{"compound": "Mg2PbHg9S6Te6", "space_group": "Cm, no. 8", "method": "PET-OMAD-S (machine-learned potential)", "unit cell volume [Å³]": 1446, "number of formula units Z": 2, "volume per atom [Å³]": 30.13}
{"compound": "wakefieldite-(Nd) (NdVO4)", "method": "vdW-DF2", "unit cell volume [Å³]": 370.8, "number of formula units Z": 4}
{"compound": "TiGeSi", "space_group": "C2/m, no. 12", "method": "r²SCAN", "unit cell volume (12 atoms) [Å³]": 179.6}
{"compound": "Fr4H2S", "space_group": "I-42d, no. 122", "method": "r²SCAN+rVV10", "unit cell volume [Å³]": 1039, "number of atoms in the cell": 28}
{"compound": "Bi2S3", "space_group": "R-3c, no. 167", "method": "PBEsol", "unit cell volume (hexagonal axes) [Å³]": 815.0, "number of formula units Z": 6, "volume per atom [Å³]": 27.17}
{"compound": "BeSb2O6", "space_group": "P4_2/mnm, no. 136", "method": "r²SCAN", "unit cell volume (18 atoms) [Å³]": 184.5}
{"compound": "CoAuSn4", "space_group": "P4/mmm, no. 123", "method": "r²SCAN", "unit cell volume [Å³]": 133.0, "number of atoms in the cell": 6}
{"compound": "BaSi2-type SrGe2", "method": "r²SCAN", "unit cell volume (24 atoms) [Å³]": 650.6}
{"compound": "EuGaSnH", "space_group": "P3m1", "method": "r²SCAN", "unit cell volume [Å³]": 83.76, "number of formula units Z": 1}
{"compound": "V8Al", "space_group": "I4/mmm, no. 139", "method": "r²SCAN", "unit cell volume [Å³]": 247.1, "number of atoms in the cell": 18, "volume per atom [Å³]": 13.73}
{"compound": "TaNb3Au8", "space_group": "Immm, no. 71", "method": "PET-OMat-S (machine-learned potential)", "unit cell volume [Å³]": 419.3, "number of atoms in the cell": 24}
{"compound": "La4Ru4Si3Ge", "space_group": "I4mm, no. 107", "method": "PET-OMAD-S (machine-learned potential)", "unit cell volume [Å³]": 505.7, "number of formula units Z": 2, "volume per atom [Å³]": 21.07}